## BaRuCl6 [C2/c], at 300 K
r²SCAN+rVV10 results
κph: 0.98 W m-1 K-1
κL (isotopically pure): 0.98 W m-1 K-1
phonon thermal conductivity κph in grains of size 100 nm: 0.76 W m-1 K-1
lattice thermal diffusivity: 0.67 mm²/s
isochoric heat capacity per unit volume: 1.46 MJ/(m³ K)
specific-heat-weighted anharmonic phonon linewidth in percent of frequency: 3.8

## Ba1 In1 P1 [Pnma], at 600 K
r²SCAN+rVV10 results
lattice thermal conductivity along the a axis: 1.4 W m-1 K-1
κ_lat (b axis): 1.9 W m-1 K-1
κL,c: 1.5 W m-1 K-1

## tetragonal Y2Ge2O7, at 600 K
r²SCAN results
κph: 2.5 W m-1 K-1
κL (isotopically pure): 2.5 W m-1 K-1
phonon thermal conductivity κph in grains of size 100 nm: 2.1 W m-1 K-1
lattice thermal diffusivity: 0.88 mm²/s
isochoric heat capacity per unit volume: 2.89 MJ/(m³ K)
specific-heat-weighted anharmonic phonon linewidth in percent of frequency: 4.2

## Ca1 Ni1 O8 Pt3 [R-3m], at 300 K
r²SCAN+U results
κph: 22 W m-1 K-1
κL (isotopically pure): 22 W m-1 K-1
phonon thermal conductivity κph in grains of size 100 nm: 11 W m-1 K-1
lattice thermal diffusivity: 9.9 mm²/s
isochoric heat capacity per unit volume: 2.23 MJ/(m³ K)
specific-heat-weighted anharmonic phonon linewidth in percent of frequency: 1.0

## Cl9 Nb3 Rb2 [C2/m], at 600 K
r²SCAN+rVV10 results
κph: 0.33 W m-1 K-1
κL (isotopically pure): 0.33 W m-1 K-1
phonon thermal conductivity κph in grains of size 100 nm: 0.32 W m-1 K-1
lattice thermal diffusivity: 0.21 mm²/s
isochoric heat capacity per unit volume: 1.56 MJ/(m³ K)
specific-heat-weighted anharmonic phonon linewidth in percent of frequency: 7.6

## Cu1 O3 Y1 [Pnma], at 600 K
r²SCAN results
lattice thermal conductivity along the a axis: 3.0 W m-1 K-1
κ_lat (b axis): 6.7 W m-1 K-1
κL,c: 4.2 W m-1 K-1

## O16 Sr2 Ti7 [R-3], at 300 K
r²SCAN results
lattice thermal conductivity along the a axis: 2.1 W m-1 K-1
κ_lat (b axis): 2.1 W m-1 K-1
κL,c: 2.9 W m-1 K-1

## clinopyroxene MnGeO3, at 300 K
r²SCAN+U results
κph: 5.5 W m-1 K-1
κL (isotopically pure): 5.5 W m-1 K-1
phonon thermal conductivity κph in grains of size 100 nm: 3.8 W m-1 K-1
lattice thermal diffusivity: 2.1 mm²/s
isochoric heat capacity per unit volume: 2.63 MJ/(m³ K)
specific-heat-weighted anharmonic phonon linewidth in percent of frequency: 2.0

## La2 O1 Se2 [Pnma], at 600 K
r²SCAN+rVV10 results
κph: 1.2 W m-1 K-1
κL (isotopically pure): 1.2 W m-1 K-1
phonon thermal conductivity κph in grains of size 100 nm: 1.0 W m-1 K-1
lattice thermal diffusivity: 0.75 mm²/s
isochoric heat capacity per unit volume: 1.62 MJ/(m³ K)
specific-heat-weighted anharmonic phonon linewidth in percent of frequency: 4.3

## antiperovskite Sr3GeO [Pnma], at 600 K
r²SCAN+rVV10 results
lattice thermal conductivity along the a axis: 1.1 W m-1 K-1
κ_lat (b axis): 1.1 W m-1 K-1
κL,c: 1.1 W m-1 K-1

## Ni1 O10 P2 V2 [P2_1/c], at 600 K
r²SCAN+U results
lattice thermal conductivity along the a axis: 3.9 W m-1 K-1
κ_lat (b axis): 3.0 W m-1 K-1
κL,c: 2.5 W m-1 K-1

## Ca1 Rb1 Sb1 [P4/nmm], at 600 K
r²SCAN+rVV10 results
κph: 0.79 W m-1 K-1
κL (isotopically pure): 0.80 W m-1 K-1
phonon thermal conductivity κph in grains of size 100 nm: 0.67 W m-1 K-1
lattice thermal diffusivity: 0.77 mm²/s
isochoric heat capacity per unit volume: 1.02 MJ/(m³ K)
specific-heat-weighted anharmonic phonon linewidth in percent of frequency: 6.3

## Ag3 Se4 V1 [P-43m], at 300 K
r²SCAN+rVV10 results
κph: 1.2 W m-1 K-1
κL (isotopically pure): 1.2 W m-1 K-1
phonon thermal conductivity κph in grains of size 100 nm: 0.87 W m-1 K-1
lattice thermal diffusivity: 0.90 mm²/s
isochoric heat capacity per unit volume: 1.39 MJ/(m³ K)
specific-heat-weighted anharmonic phonon linewidth in percent of frequency: 4.5

## F6 Ga3 O6 Rb1 Se2 [P6_3mc], at 300 K
r²SCAN results
κph: 1.4 W m-1 K-1
κL (isotopically pure): 1.4 W m-1 K-1
phonon thermal conductivity κph in grains of size 100 nm: 1.2 W m-1 K-1
lattice thermal diffusivity: 0.61 mm²/s
isochoric heat capacity per unit volume: 2.25 MJ/(m³ K)
specific-heat-weighted anharmonic phonon linewidth in percent of frequency: 3.4

## Be1 Mg1 S2 [I-42d], at 600 K
r²SCAN results
κph: 11 W m-1 K-1
κL (isotopically pure): 11 W m-1 K-1
phonon thermal conductivity κph in grains of size 100 nm: 7.0 W m-1 K-1
lattice thermal diffusivity: 4.9 mm²/s
isochoric heat capacity per unit volume: 2.16 MJ/(m³ K)
specific-heat-weighted anharmonic phonon linewidth in percent of frequency: 1.6

## trirutile Ta2VO6, at 600 K
r²SCAN+U results
lattice thermal conductivity along the a axis: 4.6 W m-1 K-1
κ_lat (b axis): 4.6 W m-1 K-1
κL,c: 4.0 W m-1 K-1

## SrLaCrO4 [I4mm], at 300 K
r²SCAN+U results
κph: 6.0 W m-1 K-1
κL (isotopically pure): 6.0 W m-1 K-1
phonon thermal conductivity κph in grains of size 100 nm: 4.0 W m-1 K-1
lattice thermal diffusivity: 2.4 mm²/s
isochoric heat capacity per unit volume: 2.54 MJ/(m³ K)
specific-heat-weighted anharmonic phonon linewidth in percent of frequency: 3.0

## Ba3AlSb3 [Cmce], at 600 K
r²SCAN+rVV10 results
κph: 0.65 W m-1 K-1
κL (isotopically pure): 0.65 W m-1 K-1
phonon thermal conductivity κph in grains of size 100 nm: 0.54 W m-1 K-1
lattice thermal diffusivity: 0.60 mm²/s
isochoric heat capacity per unit volume: 1.07 MJ/(m³ K)
specific-heat-weighted anharmonic phonon linewidth in percent of frequency: 3.3

## gamma-LiAlSiO4, at 600 K
r²SCAN results
κph: 4.0 W m-1 K-1
κL (isotopically pure): 4.0 W m-1 K-1
phonon thermal conductivity κph in grains of size 100 nm: 3.3 W m-1 K-1
lattice thermal diffusivity: 1.3 mm²/s
isochoric heat capacity per unit volume: 3.11 MJ/(m³ K)
specific-heat-weighted anharmonic phonon linewidth in percent of frequency: 3.5

## Bi1 Ga1 O6 Ru1 [P4_2nm], at 600 K
r²SCAN results
lattice thermal conductivity along the a axis: 4.5 W m-1 K-1
κ_lat (b axis): 4.5 W m-1 K-1
κL,c: 5.6 W m-1 K-1

## Ca5 Ir3 O12 [P-62m], at 300 K
r²SCAN results
remark: metallic, and in good metals electrons carry most of the heat; the lattice part leaves out scattering by electrons, so may be too high
κph: 11 W m-1 K-1
κL (isotopically pure): 12 W m-1 K-1
phonon thermal conductivity κph in grains of size 100 nm: 7.8 W m-1 K-1
lattice thermal diffusivity: 4.3 mm²/s
isochoric heat capacity per unit volume: 2.64 MJ/(m³ K)
specific-heat-weighted anharmonic phonon linewidth in percent of frequency: 1.2

## Cs1 Mg2 Pb2 Rb3 [Pm], at 300 K
r²SCAN results
lattice thermal conductivity along the a axis: 0.40 W m-1 K-1
κ_lat (b axis): 0.64 W m-1 K-1
κL,c: 0.43 W m-1 K-1

## γ-CoV2O6 [P-1], at 600 K
r²SCAN+U results
κph: 2.7 W m-1 K-1
κL (isotopically pure): 2.7 W m-1 K-1
phonon thermal conductivity κph in grains of size 100 nm: 2.4 W m-1 K-1
lattice thermal diffusivity: 0.80 mm²/s
isochoric heat capacity per unit volume: 3.39 MJ/(m³ K)
specific-heat-weighted anharmonic phonon linewidth in percent of frequency: 4.3

## In2 S8 Zn5 [I-4m2], at 300 K
r²SCAN results
lattice thermal conductivity along the a axis: 9.7 W m-1 K-1
κ_lat (b axis): 9.7 W m-1 K-1
κL,c: 10 W m-1 K-1